Calculated properties

LDA run on AgBiTe2 (P4/mmm) finished: volume of the conventional unit cell (4 atoms) = 111.8 Å³
SevenNet-l3i5 (machine-learned potential) run on Bi4SO3Te2 (C222) finished: unit cell volume (20 atoms) = 442.7 Å³
PET-OMat-S (machine-learned potential) run on TaNbVCN2 (Pm) finished: volume of the unit cell = 132.9 Å³, number of formula units Z = 2
r2SCAN+rVV10 run on SiC6N4H8F6 (Cmmm) finished: unit-cell volume = 451.0 Å³, number of formula units Z = 2, volume per atom = 9.020 Å³
MACE-MPA-0+D3(BJ) (machine-learned potential) run on In4P2AsSb (R3m) finished: unit cell volume (hexagonal axes) = 686.3 Å³, number of formula units Z = 3
r2SCAN+rVV10 run on RbK3S3Cl2 (Pmn21) finished: conventional cell volume = 521.6 Å³, number of formula units Z = 2
r2SCAN run on SrLa2Se4 (I-42d) finished: unit cell volume = 770.6 Å³, number of formula units Z = 4
HISS+SOC run on LaC2 (Fmmm) finished: volume of the unit cell (12 atoms) = 203.7 Å³
r2SCAN run on CdScGaSe2Te2 (C2) finished: unit cell volume = 448.9 Å³, number of formula units Z = 2, volume per atom = 32.07 Å³
PBEsol run on KGaGeSe2S2 (C2) finished: unit cell volume = 381.8 Å³, number of atoms in the cell = 14
PBEsol run on Ti3Ga2 (R-3m) finished: unit cell volume (hexagonal axes, Z = 3) = 233.8 Å³
r2SCAN run on KBiZrTiO6 (Cm) finished: unit cell volume = 339.3 Å³, number of atoms in the cell = 20
PBE0 run on TaVO5 (P-1) finished: cell volume (14 atoms) = 155.9 Å³
PBEsol run on Ge3Nb14N12 (P-6m2) finished: unit cell volume = 334.4 Å³, number of formula units Z = 1, volume per atom = 11.53 Å³
PBEsol run on Cd6S5Se (P31m) finished: unit cell volume (12 atoms) = 302.9 Å³, volume per atom = 25.24 Å³
r2SCAN run on Ca2OsIO6 (C2/m) finished: unit cell volume = 296.2 Å³, number of formula units Z = 2, volume per atom = 14.81 Å³